Formula & Space group & Functional & Phonon-limited electrical resistivity at 300 K including spin-orbit coupling [μΩ-cm] & Electron λ_mfp (300 K, with SOC) [nm] \\
\hline
PtBaC₃ & P6/mmm, hexagonal & phonons alone in PBEsol, at 300 K, with spin-orbit coupling & 9.60 & 23.7 \\